r2SCAN+rVV10 run on Na3Dy2SbTe6 in C2/m finished: mean electron mass = 1.00 electron masses
HSE06+BSE run on NaAlSiO₄ in I-4 finished: binding energy of the lowest direct exciton = 1.192 eV, refractive index at 589 nm with excitons = 1.622 [experiment: NaAlSiO4 (high carnegieite, cubic): refractive index = 1.51 (at 589 nm)]
HSE06+D3 run on PbBi₇O₈Cl₈ in P4mm, no spin finished: energy of formation = -1.29 eV per atom
r2SCAN+rVV10 run on La₂Ga₂Te in R-3m finished: colour CIELAB (L*) = 73, colour CIELAB (a*) = 4, colour CIELAB (b*) = 8, colour CIELAB (C*) = 9
HSE run on ZrS in I4₁md, tungsten-for-zirconium substitution (W_Zr), 1 in 18 finished: computed gap between filled and empty levels = 0.000 eV
r²SCAN run on (210) ZnBe₃Te₄ surface in P-43m, half a plane of Be termination above Te, from the bulk band edges finished: surface ionization energy = 5.50 eV
r2SCAN+rVV10 with HSE06 band edges run on anosovite-type Ta₃N₅(110) deposited on trigonal GeO₂(10-10) finished: valence offset (film less substrate) = 2.37 eV, conduction offset (film less substrate) = -0.82 eV
PBEsol+DMFT run on Al₂NbB₄ in Immm finished: largest lasting moment of a d shell in the paramagnet = 0.114 μB, largest instantaneous moment of a d shell = 1.673 μB, mass enhancement of the quasiparticles = 1.060
r2SCAN+rVV10 run on cubic HoTl(110) on top of brownmillerite Ca₂Al₂O₅(010) (remark: this method failed a lab check: work of separation) finished: work of separation = 2.10 J/m²
r2SCAN+U run on Pb₂CoPoO₆ in P-1 finished: mean electron mass = 1.40 electron masses
HSE06 + SOC run on Ca3SbAs in Pmmn, holes finished: Seebeck coefficient at 300 K (doping 1e+18 per cm³) = 437 μV/K, Seebeck coefficient at 300 K (doping 1e+19 per cm³) = 246 μV/K, Seebeck coefficient at 300 K (doping 1e+20 per cm³) = 94 μV/K
r²SCAN run on TlAsO₃ in P2₁/c finished: energy of formation = -1.21 eV per atom
r²SCAN run on Sr2Pt3Zn4 in Cmce finished: computed band gap with spin-orbit coupling = 0.00 eV
r²SCAN run on a-Fe₆₀Co₂₀B₁₄Si₆ (remark: a learned potential made the glass) finished: harmonic heat capacity (500 K) = 0.488 J/(g K), harmonic heat capacity (600 K) = 0.496 J/(g K)
r²SCAN run on LaAu₄In₅ in C2/m finished: interband ε2 (3 eV) = 11, interband ε2 (5 eV) = 4.4
GGA-PBEsol run on TaCuAl in P4/nmm finished: lowest optical phonon at the zone centre (negative if imaginary) = 93.84 cm⁻¹